First-principles data

According to PBE+D3(BJ), zinc copper phosphide (ZnCu2P2) (I4/mmm) has a unit cell volume of 142.8 Å³ and a number of formula units Z of 2. At the PBEsol level, Sr3ZnSb2O9 (P-3m1) shows a unit cell volume of 192.8 Å³ and a number of formula units Z of 1. According to r2SCAN+U, potassium chromium titanium oxide (KCrTi2O6) (C2/m) has a unit cell volume (Z = 4) of 500.0 Å³. According to HSE06, RbZnCdBO3Cl2 (R3) has a unit cell volume (hexagonal axes) of 645.3 Å³ and a number of atoms in the cell of 27.